DFT results

Calculations on Ba3Au2 (P-3m1) with r²SCAN yield a unit cell volume (Z = 1) of 188.9 Å³.

With r2SCAN+D3(BJ), we obtain for Hf2SSe2Te (Pm) a unit-cell volume of 156.7 Å³, a number of formula units Z of 1 and a volume per atom of 26.12 Å³.

Calculations on cubic AuBi₃ (Fm-3m) with GGA-PBEsol yield a unit cell volume of 429.1 Å³ and a number of atoms in the cell of 16.

With r²SCAN, we obtain for trigonal Ni₂IrSb₆ (P-31m) a unit-cell volume (9 atoms) of 194.1 Å³.

Calculations on orthorhombic LaTiO3 (Pnma) with PET-OMat-S (machine-learned potential) yield a cell volume V (Z = 4) of 251.9 Å³.

Calculations on monoclinic Cs₂Ca₃F₈ (C2/m) with r²SCAN yield a volume of the unit cell (26 atoms) of 562.1 Å³.

Calculations on Zn2TeSe (P-4m2) with PBE+U yield a volume of the unit cell of 106.8 Å³ and a number of formula units Z of 1.

Calculations on triclinic Cs₂NaLuAl₂V₈Si₁₄O₄₆ (P1) with r2SCAN+U+rVV10 yield a volume of the unit cell (Z = 1) of 1029 Å³.